Br₉CaPb₂Rb₃ (space group P3̄m1, trigonal) by r2SCAN+rVV10 -> volume per atom 39.0 Å³/atom
C22H26CdN4O6 (space group C2) by r2SCAN+rVV10 -> hole density-of-states effective mass 6.7 m_0, effective density of states in the valence band at 300 K 4.3e+20 cm^-3, VB1–VB2 splitting 0.03 eV
RaSm2Mn2O7 (space group I4/mmm) by r2SCAN+U -> d_NN(Mn–O) 1.97 Å, d_NN(Sm–O) 2.23 Å, d_NN(Ra–O) 2.78 Å
In₂O₄Zn (space group Pnma, orthorhombic), at 600 K by r2SCAN -> third-order force as a percentage of the second-order force for classical thermal displacements 25, percentage contribution of four-phonon processes to the scattering of heat-carrying phonons 12, percent of lattice heat conduction due to interband phonon tunneling 19
AgInY₄ (space group P4/mmm, tetragonal) by r2SCAN -> CIE 1976 lightness 75, redness (a*) 0.00, b* value -3, metric chroma C*_ab 3
B₆Ba₈N₁₂Sr (space group Pm3̄m, cubic), electrons by HSE06 with spin–orbit coupling -> S (300 K, doping 1e+18 cm⁻³) -380 μV K⁻¹, S (300 K, doping 1e+19 cm⁻³) -194 μV K⁻¹, S (300 K, doping 1e+20 cm⁻³) -76 μV K⁻¹, S (300 K, doping 1e+21 cm⁻³) -49 μV K⁻¹
Zn4HgS5 (space group R3m) by PBEsol (remark: without LO-TO splitting) -> highest-frequency Γ mode without LO–TO splitting 338 cm⁻¹
corundum-type S₃Tm₂ by r2SCAN -> mean atoms-in-molecules (AIM) charge on Tm 2.01 e, mean atoms-in-molecules (AIM) charge on S -1.34 e
Dy₂MgSi₂ (space group P4/mbm, tetragonal) by r2SCAN -> real part of the dielectric function at 633 nm 11, ε_2 at 633 nm 17
VP (101̄0)/AlGaAs₂ (100) [zincblende (110)] junction by r2SCAN+rVV10 -> minimum distance across the interface d_min 2.28 Å, dipole-induced potential shift at the interface 0.297 eV
CuPS (space group Pnma) by r2SCAN (remark: without scattering by electrons) -> average LTC at 300 K excluding isotope scattering, from r2SCAN Boltzmann transport calculations 10.05 W/(m·K)
AlMg₃Sn₄Sr₂ (space group P4̄m2, tetragonal) by r2SCAN -> shear modulus 10.3 GPa, tensile modulus 28.6 GPa, Poisson's ratio 0.39, ρ 4.52 g cm⁻³, bulk modulus of elasticity 42.7 GPa, universal elastic anisotropy index 26
HfSe3 (space group Cmcm), -0.5% biaxial strain in the (010) plane by HSE03 -> calculated E_g 0.67 eV; vs experiment: unstrained HfSe3 (ZrSe3 type, P21/m): optical gap 1.02 eV (diffuse reflectance spectroscopy)
Al₆FeGa₂ (space group P6̄2m, hexagonal), spins 120° spiral by LDA -> total magnetic moment per atom 0.00 μB/atom
AlGe₂La₆ (space group Immm, orthorhombic) by r2SCAN -> density of states at the Fermi level 0.62 per eV per atom
Ba2LaMoO6 (space group P21/c) by r2SCAN+U (remark: without LO-TO splitting) -> highest-frequency Γ mode without LO–TO splitting 760 cm⁻¹
C₂₆H₂₄N₂O₆ (space group P1̄, triclinic) by r2SCAN+rVV10 shifted to the HSE06 gap -> calculated E_onset − E_g 0.34 eV, direct optical absorption onset E_onset at 10 μm⁻¹ 3.48 eV, optical absorption coefficient for vertical transitions at a wavelength of 589 nm 0.00 per μm, η_max of an ideal 0.5 μm thick solar cell (direct transitions only) 3.5 %
RbRhO2 (space group R-3m) by PET-MAD-S 1.6+D3(BJ) (machine-learned potential) -> lowest optical-branch frequency at the BZ center (negative for an imaginary mode) 105.9 cm⁻¹, average κ_L at 300 K 27.55 W/(m·K), phonon thermal conductivity κ_ph in the plane normal to c at 300 K 34.96 W/(m·K), c-axis lattice thermal conductivity at 300 K 12.74 W/(m·K), mean κ_lat of the monoisotopic crystal at T = 300 K 28.34 W/(m·K)
Cl₆HgKPd (space group C2, monoclinic) by r2SCAN+rVV10 -> d_NN(Pd–Cl) 2.33 Å, d_NN(Hg–Cl) 2.55 Å, d_NN(K–Cl) 3.07 Å
Ca₂Cr₂O₇ (space group P1̄, triclinic) by r2SCAN+U -> ratio of bulk modulus to shear modulus 1.98, longitudinal wave speed c_L 6.26 km/s, transverse elastic wave velocity v_t 3.44 km/s, Debye-averaged speed of sound 3.83 km/s, Debye temperature θ_D 487 K, minimum lattice thermal conductivity 1.3 W/(m·K)
La₂OS₂ (space group Pnma, orthorhombic) by r2SCAN -> d_NN(La–O) 2.37 Å, d_NN(La–S) 2.88 Å
Ba₁₂O₁₉V₄ (space group P4/m, tetragonal) by HSE06 -> calculated E_g 0.00 eV
GeLaPt₃ (space group P4mm, tetragonal) by r2SCAN -> EFG asymmetry (La) 0.00, electric field gradient (EFG) V_zz at germanium nuclei -4.20 ×10²¹ V/m², EFG asymmetry (Ge) 0.00
GaInO₄Zn (space group R3m, rhombohedral), vacancy on the Ga sublattice by HSE06 (remark: further charges may be stable) -> double donor level (+/2+) above E_v 0.47 eV, double donor level (+/2+) below E_c 2.56 eV, donor level (0/+) above E_v 0.70 eV, donor level (0/+) below E_c 2.32 eV, transition level (2−/0) above E_v 1.40 eV, transition level (2−/0) below E_c 1.63 eV